According to r2SCAN+U, monoclinic UMo5O16 [#3] has an E_f of -2.20 eV atom⁻¹.
According to G0W0@r2SCAN, orthorhombic Ba2NbO3N [#62] (start: r²SCAN) has a smallest direct quasiparticle gap from G0W0 on top of r2SCAN of 4.73 eV and a difference between the direct and fundamental band gaps (G0W0 from r2SCAN) of 0.00 eV.
According to r²SCAN, tetragonal TaMn4Pt15 [#123] has an EFG V_zz (Ta) of -2.62 ×10²¹ V/m², a tantalum electric field gradient (EFG) asymmetry parameter of 0.00, a modulus of the tantalum nuclear quadrupole coupling e²Qq/h of 201 MHz and a Ta NQR frequency ν_NQR (highest line) of 43.1 MHz.
At the r²SCAN level, cubic NbMn [#221] shows a C11 of 456 GPa, a C12 of 121 GPa and a C44 of 77.7 GPa.
According to r²SCAN, rhombohedral Pd4Ni [#166] (treated as non-magnetic) has a lattice parameter along the a axis of 2.745 angstrom, a ρ_calc of 11.35 g/cm^3 and an average distance from each atom to its closest neighbor of 2.627 angstrom.
At the r²SCAN level, cubic Ti3Rh4Al8 [#225] (remark: metallic, and in good metals electrons carry most of the heat) shows a B/G of 1.62, a longitudinal sound velocity of 7.09 km/s, a speed of sound (transverse waves) of 4.13 km/s, an average speed of sound of 4.58 km/s, a Θ_D of 556 K and a minimum lattice thermal conductivity κ_min of 1.4 W/m-K.
At the r²SCAN level, orthorhombic Ni13Pt3 [#38] shows a net magnetization of 0.69 μB/atom.
According to r2SCAN+rVV10, orthorhombic Sr2CaP4 [#43] has a Sr-projected mean phonon frequency of 122 1/cm, a Ca-projected mean phonon frequency of 160 1/cm and a P-projected mean phonon frequency of 240 1/cm.
At the SevenNet-0 (machine-learned potential) level, orthorhombic Sc4C [#64] shows a softest optical mode frequency at q = 0 (negative if unstable) of 31.90 1/cm.
At the r²SCAN level, tetragonal LaRh2Ge2 [#129] shows an intraband plasma frequency of 4.11 eV, a v_F,rms of 4.57 ×10⁵ m/s, a figure of merit ρ_0λ of 14.0 ×10⁻¹⁶ Ω m², a min. plasma freq. of 2.25 eV, an ω_p,max of 4.77 eV and a resistivity × MFP along the best axis of 10.4 ×10⁻¹⁶ Ω m².
According to r2SCAN+rVV10, a film of Au(111) [Fm-3m] on HfSe2(0001) [P-3m1] (remark: this method failed a lab check: work of separation) has a separation work of 0.585 J/m^2.
According to HSE06, monoclinic Tl2MnZr2S6 [#12] has a calculated minimum direct band gap of 1.84 eV and a calculated band gap in the presence of spin-orbit coupling of 1.71 eV.